Computed values

| crystal | theory | remark | result |
|---|---|---|---|
| amorphous Ga70Si30 oxide | r²SCAN+rVV10 | a learned potential made the glass; this method failed its lab check; its conductivities tend to be low | AF thermal conductivity at 100 K 0.401 W/m-K; AF thermal conductivity at 150 K 0.528 W/m-K; AF thermal conductivity at 200 K 0.610 W/m-K; AF thermal conductivity at 250 K 0.668 W/m-K; AF thermal conductivity at 400 K 0.762 W/m-K; AF thermal conductivity at 500 K 0.793 W/m-K |
| a-In0.85Si0.08Mg0.07O1.5 | r²SCAN+rVV10 | a learned potential made the glass; this method failed its lab check; its conductivities tend to be low | AF thermal conductivity at 100 K 0.420 W/m-K; AF thermal conductivity at 150 K 0.550 W/m-K; AF thermal conductivity at 200 K 0.639 W/m-K; AF thermal conductivity at 250 K 0.700 W/m-K; AF thermal conductivity at 400 K 0.791 W/m-K; AF thermal conductivity at 500 K 0.818 W/m-K |
| a-Hf0.69Lu0.24Zr0.07O1.88 | r²SCAN+rVV10 | a learned potential made the glass; this method failed its lab check; its conductivities tend to be low | AF thermal conductivity at 100 K 0.396 W/m-K; AF thermal conductivity at 150 K 0.541 W/m-K; AF thermal conductivity at 200 K 0.652 W/m-K; AF thermal conductivity at 250 K 0.733 W/m-K; AF thermal conductivity at 400 K 0.862 W/m-K; AF thermal conductivity at 500 K 0.902 W/m-K |
| a-InSnOx (In:Sn = 64:36) | r²SCAN+rVV10 | a learned potential made the glass; this method failed its lab check; its conductivities tend to be low | AF thermal conductivity at 100 K 0.439 W/m-K; AF thermal conductivity at 150 K 0.579 W/m-K; AF thermal conductivity at 200 K 0.676 W/m-K; AF thermal conductivity at 250 K 0.744 W/m-K; AF thermal conductivity at 400 K 0.848 W/m-K; AF thermal conductivity at 500 K 0.879 W/m-K |
| a-Hf₂₁.₂Al₈.₉Mg₇.₁O₆₂.₈ | r²SCAN+rVV10 | a learned potential made the glass; this method failed its lab check; its conductivities tend to be low | AF thermal conductivity at 100 K 0.380 W/m-K; AF thermal conductivity at 150 K 0.552 W/m-K; AF thermal conductivity at 200 K 0.687 W/m-K; AF thermal conductivity at 250 K 0.788 W/m-K; AF thermal conductivity at 400 K 0.954 W/m-K; AF thermal conductivity at 500 K 1.01 W/m-K |
| amorphous Sb60Te40 | r²SCAN+rVV10 | a learned potential made the glass; this method failed its lab check; its conductivities tend to be low | AF thermal conductivity at 100 K 0.157 W/m-K; AF thermal conductivity at 150 K 0.163 W/m-K; AF thermal conductivity at 200 K 0.165 W/m-K; AF thermal conductivity at 250 K 0.166 W/m-K; AF thermal conductivity at 400 K 0.168 W/m-K; AF thermal conductivity at 500 K 0.168 W/m-K |
| a-Si0.63Ge0.25Zr0.12Ox | r²SCAN+rVV10 | a learned potential made the glass; the cells have voids; this method failed its lab check; its conductivities tend to be low | AF thermal conductivity at 600 K 0.812 W/m-K |
| a-Nb0.58Si0.42O2.29 | r²SCAN+rVV10 | a learned potential made the glass; the cells have voids; this method failed its lab check; its conductivities tend to be low | AF thermal conductivity at 600 K 0.828 W/m-K |
| a-Hf0.51Sr0.3Zr0.19O1.7 | r²SCAN+rVV10 | a learned potential made the glass; this method failed its lab check; its conductivities tend to be low | AF thermal conductivity at 600 K 0.821 W/m-K |
| amorphous Sb36Ge28S19Te17 | r²SCAN+rVV10 | a learned potential made the glass; this method failed its lab check; its conductivities tend to be low | AF thermal conductivity at 600 K 0.166 W/m-K |
| amorphous silicon aluminum calcium oxynitride (Si0.62Al0.27Ca0.11O0.933N0.548) | r²SCAN+rVV10 | a learned potential made the glass; this method failed its lab check; its conductivities tend to be low | AF thermal conductivity at 600 K 1.37 W/m-K |
| a-Zr0.83Hf0.1Al0.07O1.97 | r²SCAN+rVV10 | a learned potential made the glass; this method failed its lab check; its conductivities tend to be low | AF thermal conductivity at 600 K 1.19 W/m-K |